Calculated properties

With DFT-r2SCAN, we obtain for Zr2InAl (P4/mmm) a lowest ω_opt(Γ) (< 0 if imaginary) of 102.2 1/cm.